Calculated properties

Calculations on Pd5Ag2Zn (space group I4/mmm) with DFT (r2SCAN) yield a NN Pd–Ag separation of 2.77 Å, a nearest-neighbour spacing d(Pd–Pd) of 2.77 Å and a NN Pd–Zn separation of 2.77 Å. Calculations on La2PdCu4Ga3 (space group P-4m2) with DFT (r2SCAN) yield a NN Cu–Ga separation of 2.44 Å, a NN Pd–Cu separation of 2.53 Å and a NN La–Cu separation of 3.23 Å. Calculations on Y2Ir3Si (space group R-3m) with DFT (r2SCAN) yield a NN Ir–Si separation of 2.53 Å and a NN Y–Ir separation of 2.91 Å. Calculations on β-LaYbS3 with DFT (r2SCAN) yield a NN Yb–S separation of 2.62 Å and a NN La–S separation of 2.85 Å. Calculations on K2NaHgCl5 (space group Cmc21) with r2SCAN+rVV10 yield a NN Na–Cl separation of 2.56 Å, a NN Hg–Cl separation of 2.57 Å and a NN K–Cl separation of 3.02 Å. Calculations on La4NiIr2 (space group C2/m) with DFT (r2SCAN) yield a NN Ni–Ir separation of 2.61 Å and a NN La–Ir separation of 2.82 Å. Calculations on Ti3TeCl7 (space group P3m1) with r2SCAN+U+rVV10 yield a NN Ti–Cl separation of 2.44 Å and a NN Ti–Te separation of 2.74 Å. With DFT (r2SCAN), we obtain for Pb3Bi2O8 (space group C2/m) a NN Pb–O separation of 2.14 Å and a NN Bi–O separation of 2.26 Å.